DFT results

r2SCAN+rVV10 gives the (211) tetragonal In$_2$SeS$_2$ surface [#109] (remark: perhaps lowered by a distortion) a surface energy per unit area of 0.56 J m-2.
GGA-PBEsol predicts that the (112) tetragonal NbAs surface [#109] has a surface energy per unit area of 2.09 J m-2.
r2SCAN meta-GGA gives the (110) cubic Pt$_6$HfO$_8$ surface [#225] (remark: may be polar) a surface energy per unit area of 1.30 J m-2.
r2SCAN+rVV10 predicts that the (01$\bar{1}$5) rhombohedral Pb$_3$Te$_4$ surface [#166] has a surface energy per unit area of 0.27 J m-2.